LaAg2Si2 (I4/mmm) was studied in PBEsol, where its ρλ along the c-axis equals 16.76 10⁻¹⁶ Ω m².
Within r2SCAN, Sr4Zn3F14 (P-62m) is found to have a band gap pressure coefficient of 33.4 meV/GPa, a calculated slope of Eg versus the natural logarithm of volume of -2.61 eV, a calculated V(∂Eg^dir/∂V) of -2.79 eV and a hydrostatic bulk modulus of 78.0 GPa.